Computed values

| crystal | symmetry | case | functional | remark | substitution energy [eV] |
|---|---|---|---|---|---|
| beta-SeO2 | Pmc21 | Ir substituting for Se (site 2 of 2), 1 in 8 | SevenNet-0 (machine-learned potential) | doubtful: it includes the strain energy of another functional's geometry | 2.27 |
| HfTi4C2N3 | R3m | P substituting for C (next to 6 Ti), 1 in 8 | r2SCAN+SOC | doubtful: it includes the strain energy of another functional's geometry | 1.73 |
| RuY<sub>7</sub>I<sub>12</sub> | R-3, rhombohedral | yttrium-site lutetium (LuY) (6-fold site), site fraction 1/14 | PBEsol | - | 0.39 |
| MoTi<sub>2</sub>ZrN<sub>2</sub> | P2/m, monoclinic | nitrogen-site oxygen (ON) (next to 4 Ti and 2 Zr), site fraction 1/8 | LDA | doubtful: it includes the strain energy of another functional's geometry | -1.33 |